Calculated properties

At the r2SCAN level, Ra₂FeNbO₆ in R3̄m, no. 166 shows a magnetic moment of 0.00 μB per formula unit.
According to r2SCAN, Li₂MgSnS₄ in I4̄, no. 82 has a magnetic moment of 0.00 μB per formula unit.